DFT results

Formula	Space group	Method	Result	measured
Ca2AsP	P-6m2	r2SCAN+rVV10 shifted to the HSE06 gap	refractive index at long wavelengths 2.91; electronic permittivity 8.49; refractive index at 589 nm 3.66; birefringence at long wavelengths 0.687; birefringence at 589 nm 1.967; onset of direct absorption at 1 per μm 0.85 eV	-
monoclinic AmB2F8	C2/m	r2SCAN shifted to the HSE06 gap	refractive index at long wavelengths 1.50; electronic permittivity 2.25; refractive index at 589 nm 1.52; birefringence at long wavelengths 0.001; birefringence at 589 nm 0.004; Abbe number 38	-
Yb4OCl6	P63mc	r2SCAN shifted to the HSE06 gap + SOC	refractive index at long wavelengths 1.98; electronic permittivity 3.93; refractive index at 589 nm 2.07; birefringence at long wavelengths 0.035; birefringence at 589 nm 0.047; onset of direct absorption at 1 per μm 3.06 eV	-
tetragonal ordered Hf0.5Ti0.5O2	I41/a	r2SCAN shifted to the HSE06 gap	refractive index at long wavelengths 2.20; electronic permittivity 4.85; refractive index at 589 nm 2.25; birefringence at long wavelengths 0.150; birefringence at 589 nm 0.165; Abbe number 34	Hf0.5Ti0.5O2 (orthorhombic, Pbcn): refractive index 2.2 (film, at 550 nm, annealed, XPS Hf:Ti 0.38:0.62)
orthorhombic CuSe3SrTb	Cmcm	r2SCAN shifted to the HSE06 gap	refractive index at long wavelengths 2.56; electronic permittivity 6.57; refractive index at 589 nm 2.78; birefringence at long wavelengths 0.080; birefringence at 589 nm 0.102; onset of direct absorption at 1 per μm 2.55 eV	-
monoclinic CdCl6Cs2Li2	C2/m	r2SCAN+rVV10 shifted to the HSE06 gap	refractive index at long wavelengths 1.66; electronic permittivity 2.76; refractive index at 589 nm 1.68; birefringence at long wavelengths 0.013; birefringence at 589 nm 0.014; Abbe number 45	-
Ti3Pt4Bi4	I-42m	r2SCAN shifted to the HSE06 gap	refractive index at long wavelengths 4.58; electronic permittivity 20.9; refractive index at 589 nm 5.29; birefringence at long wavelengths 0.189; birefringence at 589 nm 0.064; onset of direct absorption at 1 per μm 1.41 eV	-
triclinic BrF3RbSb	P-1	r2SCAN shifted to the HSE06 gap	refractive index at long wavelengths 1.75; electronic permittivity 3.08; refractive index at 589 nm 1.80; birefringence at long wavelengths 0.161; birefringence at 589 nm 0.189; Abbe number 24	-
tetragonal Cs2CuF5	P4/mmm	r2SCAN shifted to the HSE06 gap	refractive index at long wavelengths 1.56; electronic permittivity 2.43; refractive index at 589 nm 1.60; birefringence at long wavelengths 0.116; birefringence at 589 nm 0.156; Abbe number 19	-
LaNiSb	F-43m	r2SCAN shifted to the HSE06 gap	refractive index at long wavelengths 4.06; electronic permittivity 16.5; refractive index at 589 nm 4.32; onset of direct absorption at 1 per μm 1.46 eV; calculated onset above band gap 0.78 eV; onset of direct absorption at 10 per μm 1.57 eV	-
monoclinic N2Se2Te	C2/m	r2SCAN+rVV10 shifted to the HSE06 gap	refractive index at long wavelengths 3.49; electronic permittivity 12.2; refractive index at 589 nm 4.62; birefringence at long wavelengths 0.799; birefringence at 589 nm 1.713; onset of direct absorption at 1 per μm 1.50 eV	-
KCuOsCl6	C2	r2SCAN+rVV10 shifted to the HSE06 gap	refractive index at long wavelengths 2.60; electronic permittivity 6.74; birefringence at long wavelengths 1.280; birefringence at 589 nm 1.683; onset of direct absorption at 1 per μm 1.07 eV	-
monoclinic C6H8ClCuN2	C2/c	r2SCAN+rVV10 shifted to the HSE06 gap	refractive index at long wavelengths 1.91; electronic permittivity 3.67; refractive index at 589 nm 2.11; birefringence at long wavelengths 0.419; birefringence at 589 nm 0.716; onset of direct absorption at 1 per μm 2.56 eV	-
triclinic As2P	P1	r2SCAN shifted to the HSE06 gap	refractive index at long wavelengths 3.60; electronic permittivity 13.0; refractive index at 589 nm 4.54; birefringence at long wavelengths 0.402; birefringence at 589 nm 1.069; onset of direct absorption at 1 per μm 1.39 eV	-
GdMn2O5	Pbam	r2SCAN+U shifted to the HSE06 gap	refractive index at long wavelengths 2.28; electronic permittivity 5.18; refractive index at 589 nm 2.38; birefringence at long wavelengths 0.165; birefringence at 589 nm 0.180; Abbe number 17	-
triclinic BaCl8Ge2Mn	P-1	r2SCAN+U+rVV10 shifted to the HSE06 gap	refractive index at long wavelengths 1.92; electronic permittivity 3.69; refractive index at 589 nm 1.97; birefringence at long wavelengths 0.056; birefringence at 589 nm 0.068; Abbe number 23	-
rhombohedral AtBiRa2	R-3m	r2SCAN+rVV10 shifted to the HSE06 gap	refractive index at long wavelengths 2.67; electronic permittivity 7.12; refractive index at 589 nm 2.84; birefringence at long wavelengths 0.069; birefringence at 589 nm 0.379; onset of direct absorption at 1 per μm 1.23 eV	-
Rb3Er3PuS8	R-3m	r2SCAN+rVV10 shifted to the HSE06 gap	refractive index at long wavelengths 2.15; electronic permittivity 4.61; refractive index at 589 nm 2.34; birefringence at long wavelengths 0.188; birefringence at 589 nm 0.362; onset of direct absorption at 1 per μm 2.18 eV	-
orthorhombic CeCsHgTe3	Cmcm	r2SCAN+rVV10 shifted to the HSE06 gap	refractive index at long wavelengths 2.51; electronic permittivity 6.31; refractive index at 589 nm 2.75; birefringence at long wavelengths 0.180; birefringence at 589 nm 0.262; onset of direct absorption at 1 per μm 2.58 eV	-
triclinic C10H18BF3NO3PS	P-1	r2SCAN+rVV10 shifted to the HSE06 gap	refractive index at long wavelengths 1.65; electronic permittivity 2.71; refractive index at 589 nm 1.68; birefringence at long wavelengths 0.170; birefringence at 589 nm 0.196; Abbe number 29	-
rhombohedral CeS2Tl	R-3m	r2SCAN+rVV10 shifted to the HSE06 gap	refractive index at long wavelengths 2.29; electronic permittivity 5.25; refractive index at 589 nm 2.37; birefringence at long wavelengths 0.007; birefringence at 589 nm 0.012; onset of direct absorption at 1 per μm 3.21 eV	-
orthorhombic Bi2Li8Po	Immm	r2SCAN shifted to the HSE06 gap + SOC	refractive index at long wavelengths 3.05; electronic permittivity 9.31; refractive index at 589 nm 3.63; birefringence at long wavelengths 0.134; birefringence at 589 nm 0.068; onset of direct absorption at 1 per μm 0.95 eV	-
tetragonal BiK2O6U	P4/m	r2SCAN shifted to the HSE06 gap	refractive index at long wavelengths 2.19; electronic permittivity 4.78; refractive index at 589 nm 2.35; birefringence at long wavelengths 0.003; birefringence at 589 nm 0.034; onset of direct absorption at 1 per μm 2.15 eV	-
Ga2BiP	I-42d	r2SCAN+rVV10 shifted to the HSE06 gap	refractive index at long wavelengths 3.87; electronic permittivity 15.0; refractive index at 589 nm 5.16; birefringence at long wavelengths 0.018; birefringence at 589 nm 0.309; onset of direct absorption at 1 per μm 0.76 eV	-
tetragonal potassium hexabromoosmate(IV) (K2OsBr6)	I4/mmm	r2SCAN+rVV10 shifted to the HSE06 gap	refractive index at long wavelengths 2.10; electronic permittivity 4.42; refractive index at 589 nm 2.38; birefringence at long wavelengths 0.138; birefringence at 589 nm 0.300; onset of direct absorption at 1 per μm 2.53 eV	-
monoclinic Bi2CeK3Te6	C2/m	r2SCAN+rVV10 shifted to the HSE06 gap	refractive index at long wavelengths 2.65; electronic permittivity 7.01; refractive index at 589 nm 2.86; birefringence at long wavelengths 0.227; birefringence at 589 nm 0.309; onset of direct absorption at 1 per μm 3.60 eV	-
K2GeP2	Ibam	r2SCAN+rVV10 shifted to the HSE06 gap	refractive index at long wavelengths 2.39; electronic permittivity 5.73; refractive index at 589 nm 2.65; birefringence at long wavelengths 0.360; birefringence at 589 nm 0.500; onset of direct absorption at 1 per μm 2.29 eV	-
CsRb2GdF6	C2/m	r2SCAN shifted to the HSE06 gap	refractive index at long wavelengths 1.43; electronic permittivity 2.04; refractive index at 589 nm 1.44; birefringence at long wavelengths 0.003; birefringence at 589 nm 0.003; Abbe number 92	-
AlMoO(PO4)2	P4/ncc	r2SCAN+U shifted to the HSE06 gap	refractive index at long wavelengths 1.74; electronic permittivity 3.04; refractive index at 589 nm 1.78; birefringence at long wavelengths 0.066; birefringence at 589 nm 0.069; Abbe number 32	-
orthorhombic Cl7In2KSn2	Imm2	r2SCAN+rVV10 shifted to the HSE06 gap	refractive index at long wavelengths 2.15; electronic permittivity 4.64; refractive index at 589 nm 2.39; birefringence at long wavelengths 0.052; birefringence at 589 nm 0.061; onset of direct absorption at 1 per μm 2.45 eV	-
trigonal BiInO8V2	P-3m1	r2SCAN shifted to the HSE06 gap + SOC	refractive index at long wavelengths 2.09; electronic permittivity 4.38; refractive index at 589 nm 2.17; birefringence at long wavelengths 0.100; birefringence at 589 nm 0.088; Abbe number 19	-
Fe2(SeO4)3	P21/c	r2SCAN+U shifted to the HSE06 gap	refractive index at long wavelengths 1.87; electronic permittivity 3.49; refractive index at 589 nm 1.92; birefringence at long wavelengths 0.004; birefringence at 589 nm 0.006; Abbe number 20	-